Compound & Space group & Method & Result \\
\hline
tetragonal ordered Co$_2$NiAl$_{0.5}$In$_{2.5}$ & I4/mmm & HSE06 hybrid DFT & unit cell volume 341.3 Å³; number of atoms in the cell 24 \\
cristobalite-type AlPO$_4$ & I$\bar{4}$ & r²SCAN+rVV10 & unit cell volume 178.5 Å³; number of formula units Z 2; volume per atom 14.88 Å³ \\
YPd2In5 & Immm & r2SCAN meta-GGA & unit cell volume (16 atoms) 355.0 Å³ \\
rhombohedral ordered Cs$_{0.5}$Na$_{0.5}$PbCl$_3$ & R3 & r²SCAN+rVV10 & unit cell volume (hexagonal axes, 30 atoms) 960.9 Å³ \\
monoclinic WTeO$_5$ & P2$_1$ & r2SCAN meta-GGA & unit cell volume (Z = 2) 217.8 Å³ \\
tetragonal Mg$_3$CdAt$_8$ & I$\bar{4}$2m & rVV10 & unit cell volume 1043 Å³; number of formula units Z 2 \\
trigonal SrCa$_2$N$_2$ & P$\bar{3}$m1 & r2SCAN meta-GGA & unit cell volume 92.27 Å³; number of formula units Z 1 \\
orthorhombic B$_2$NP & Pmc2$_1$ & DFT (PBEsol) & unit cell volume 68.64 Å³; number of formula units Z 2 \\
monoclinic ordered AlP$_{0.25}$As$_{0.25}$Sb$_{0.5}$ & Cm & HSE06 hybrid DFT & unit cell volume (16 atoms) 405.6 Å³; volume per atom 25.35 Å³ \\
Zr6PdIn & Pm-3 & r2SCAN meta-GGA & unit cell volume 171.0 Å³; number of formula units Z 1; volume per atom 21.38 Å³ \\
tetragonal CuAuSe & I4$_1$/a & r²SCAN+rVV10 & unit cell volume (48 atoms) 1088 Å³; volume per atom 22.66 Å³ \\
orthorhombic NiCuAg & Cmcm & MACE-MPA-0 (machine-learned potential) & unit cell volume 164.0 Å³; number of formula units Z 4 \\
cubic Mo$_3$Cr$_3$C & Fd$\bar{3}$m & DFT (PBEsol) & unit cell volume 1371 Å³; number of atoms in the cell 112 \\
tetragonal Cs$_4$KCuO$_2$S & P4/mmm & r2SCAN meta-GGA & unit cell volume (Z = 1) 304.4 Å³; volume per atom 33.82 Å³ \\
monoclinic SnPbGe$_7$Si & Cm & AM05 & unit cell volume 516.5 Å³; number of atoms in the cell 20 \\
SrAu5 & F-43m & DFT (PBEsol) & unit cell volume 476.1 Å³; number of formula units Z 4 \\